Calculated properties

Crystal; Symmetry; Method; Result
ZnGeF4; P-1; r²SCAN+rVV10; unit cell volume (Z = 2) 156.7 Å³
SrGa2PaI8; P2/m, no. 10; r²SCAN+rVV10; "unit-cell volume (12 atoms) 517.2 Å³; volume per atom 43.10 Å³"
CdInPSe; R3m, no. 160; DFT (r2SCAN); unit cell volume (hexagonal axes, Z = 3) 326.3 Å³
Ti2N; P-31m, no. 162; LAK; "unit-cell volume (9 atoms) 113.2 Å³; volume per atom 12.58 Å³"
Ba2CaSeO6; Fm-3m; DFT (LDA); "unit cell volume 526.6 Å³; number of formula units Z 4"
In8Ga6AlMoF32; P2/m, no. 10; r²SCANh; "volume of the conventional unit cell 762.7 Å³; number of formula units Z 1; volume per atom 15.89 Å³"
Zn2Cd3Sn3O8; P4mm; DFT (LDA); unit cell volume (16 atoms) 242.0 Å³
Sn2PtTe6; P-3m1, no. 164; rev-vdW-DF2; "unit cell volume 260.8 Å³; number of atoms in the cell 9; volume per atom 28.98 Å³"